Computed values

We ran r2SCAN+rVV10 on monoclinic La6Sb2TeSe3 (No. 12) and found that its volume of the unit cell is 748.6 Å³, its number of formula units Z is 2 and its volume per atom is 31.19 Å³.